With r2SCAN, we obtain for ScPdAg (space group Cmcm, orthorhombic) a ρλ along the worst axis of 22.5 ×10⁻¹⁶ Ω m².
With GAM, we obtain for substitutional Y on the Sc site in Sc2IrAl (space group Fm-3m, cubic) (sublattice concentration 1/16) a density of states within about 0.4 eV of the Fermi energy of 0.495 states/eV per atom.
With HSE06, we obtain for Na2Ce2Br7 (space group Imm2, orthorhombic) a largest unsigned sphere-projected magnetic moment among cerium sites of 1.19 μB.
Calculations on SrAuAl2 (space group Cmcm, orthorhombic) with r2SCAN yield a density of states at the Fermi level with spin-orbit coupling of 0.37 per eV per atom.
Calculations on SrPd4CuSb2 (space group R-3m, rhombohedral) with r2SCAN yield an average interband ε₂ between 800 and 2500 nm of 23.
With r2SCAN, we obtain for BaCu3Si (space group P4/nmm, tetragonal) a ΔEf of -0.14 eV atom⁻¹.
With r2SCAN, we obtain for CaLa2ThN4 (space group I4/mmm) a principal EFG component Vzz at the Ca site of 4.63 ×10²¹ V/m², a η of the EFG at Ca of 0.00, an abs(CQ) for Ca of 4.57 MHz, a Ca NQR frequency ν_NQR (highest line) of 0.979 MHz, a principal EFG component Vzz at the La site of 1.38 ×10²¹ V/m² and a η of the EFG at La of 0.00.
With r2SCAN, we obtain for Y3InO6(10-11) (space group R-3, rhombohedral) (terminated by half a layer of In, with YO beneath) a height of occupied surface states above the valence-band maximum (VBM) of 1.03 eV, an E_CBM − ESS (lowest unoccupied surface state) of 2.48 eV and a mean tensile surface stress (τ11 + τ22)/2 of -1.3 N/m.
With r2SCAN, we obtain for Hf3Zr5N8 (space group R-3m) an interband part of Im ε(ω) at a photon energy of 0.5 eV of 86, an interband part of Im ε(ω) at a photon energy of 0.75 eV of 20, an interband part of Im ε(ω) at a photon energy of 1 eV of 8.0, an interband part of Im ε(ω) at a photon energy of 1.25 eV of 4.1, an interband part of Im ε(ω) at a photon energy of 1.5 eV of 2.3 and an interband part of Im ε(ω) at a photon energy of 2 eV of 1.1.
With r2SCAN, we obtain for MnGeO4 (space group P2/c) a ΔEf of -1.88 eV atom⁻¹.
Calculations on lanthanum pentaphosphide (space group P21/m, monoclinic) (for T = 300 K) with r2SCAN yield a median group speed of heat-carrying modes in the direction of poorest heat conduction of 1.2 km/s and a κ-weighted median phonon lifetime for transport along the least conductive direction of 9.0 ps.
With PBEsol, we obtain for copper germanium selenide (space group Cm, monoclinic) a density ρ of 5.658 g cm⁻³, an avg. NN distance rNN of 2.365 angstrom, a length of lattice vector a of 6.852 angstrom, a b of 11.78 angstrom, a unit-cell parameter c of 6.742 angstrom and an interaxial angle β in the conventional cell of 109.7 degrees. Experiment gives Cu2GeSe3 (diamond type) a density of 5.65 g/cm³ (calculated from lattice constant).